Calculated properties

r²SCAN+rVV10 gives CuAgBi2O4 (space group C2/m) (remark: doubtful) a reciprocal of the direction-averaged inverse hole effective mass of 2.361 m₀. GGA-PBEsol gives Cu2CdSiSeSTe2 (space group P1) a reciprocal of the direction-averaged inverse hole effective mass of 0.176 m₀, a shear modulus (VRH average) of 25.07 GPa, a polycrystalline Young's modulus (Hill) of 66.66 GPa, a maximum phonon frequency at Γ (simulation cell) of 437.6 cm-1, an energy of mixing ΔE_mix (reference states: Cu2CdSiS2Te2 and Cu2CdSiSe2Te2, both in space group C2) of 0.289 meV per atom and a Hill-averaged Poisson ratio of 0.330. r²SCAN gives copper cadmium germanium sulfide (space group P1, No. 1) a reciprocal of the direction-averaged inverse hole effective mass of 0.392 m₀ and an energy difference ΔE with respect to the I-42m ordered configuration of 19.37 meV per atom. r²SCAN predicts that Pb4ZnS3Se2 (space group I4mm, No. 107) has a reciprocal of the direction-averaged inverse hole effective mass of 0.672 m₀. LDA (VWN) gives cubic perovskite cesium magnesium trichloride (space group Pm-3m, No. 221) (remark: doubtful) a reciprocal of the direction-averaged inverse hole effective mass of 1.256 m₀. HLE16 gives NiAs-type barium monoxide (space group P63/mmc, No. 194) (-2% isotropic strain within the (10-10) plane) a reciprocal of the direction-averaged inverse hole effective mass of 1.161 m₀. r²SCAN+rVV10 gives PbAl2ZrO6 (space group R32, No. 155) a reciprocal of the direction-averaged inverse hole effective mass of 1.252 m₀. WC gives RbLiSe (space group P-6m2, No. 187) (remark: doubtful) a reciprocal of the direction-averaged inverse hole effective mass of 0.993 m₀.